{"formula": "Cu₄Ni₅Co", "sg": "P4/mmm", "xc": "hybrid DFT (HSE06)", "remark": "another spin order may be lower", "magnetic moment per formula unit [μB]": 5.27}